{"compound": "Ag2Ta4O11", "space_group": "No. 167", "system": "electron carriers", "method": "HSE06 with spin–orbit coupling", "maximum power factor per unit relaxation time (PF/τ) at 300 K [×10¹⁰ W/(m K² s)]": 17}
{"compound": "InPO4", "space_group": "No. 62", "system": "electron carriers", "method": "HSE06 with spin–orbit coupling", "maximum power factor per unit relaxation time (PF/τ) at 600 K [×10¹⁰ W/(m K² s)]": 7.4, "maximum power factor per unit relaxation time (PF/τ) at 900 K [×10¹⁰ W/(m K² s)]": 13}